Computed values

CaZn₂ in Fd-3m / DFT-r2SCAN / enthalpy of formation -0.28 eV atom⁻¹ [experimental value: CaZn2 (Imma): formation enthalpy = -0.325 eV/atom (298 K)]
Li₄Sn₃S₈ in R-3m / DFT-r2SCAN / electron eff. mass (ab plane) 0.43 m_0 / effective electron mass in the c direction 0.54 m_0